DFT-PBE predicts that PdCuZn2 in Fm-3m, #225 (wavelength: 633, thickness: 10) has a CIELAB chroma C*ab of 34, a solar absorptance of a flat surface of 20 %, a luminous transmittance T_lum at a film thickness of 10 nm of 63 % and a bandwidth of hyperbolic dispersion of 0.00 eV.
r2SCAN+rVV10 gives Hf2BCl2 in R-3m, #166 (wavelength: 633, thickness: 10) a CIELAB chroma C*ab of 21, a solar absorptance of a flat surface of 61 %, a luminous transmittance T_lum at a film thickness of 10 nm of 66 % and a bandwidth of hyperbolic dispersion of 1.01 eV.